We ran PBEsol on AsB$_2$In$_5$Sb$_6$ (space group R3m, no. 160) and found that its volume is 28.7 A^3/atom.

We ran r2SCAN on Hf$_2$IrAu$_3$ intermetallic (space group P4mm, no. 99) and found that its Bader volume averaged over Hf sites is 12.5 Å³, its Bader volume averaged over Ir sites is 20.8 Å³ and its Bader volume averaged over Au sites is 20.5 Å³.

We ran r2SCAN+SOC on electrons as charge carriers in α-O$_9$P$_2$Zr$_2$ (space group C2/m, no. 12) and found that its S (900 K, doping 1e+18 cm⁻³) is -753 uV/K, its S (900 K, doping 1e+19 cm⁻³) is -554 uV/K, its S (900 K, doping 1e+20 cm⁻³) is -356 uV/K and its S (900 K, doping 1e+21 cm⁻³) is -164 uV/K.

When CaAl2Sb (space group P4/mmm) is calculated with PBEsol, the enthalpy of formation is -0.27 eV per atom.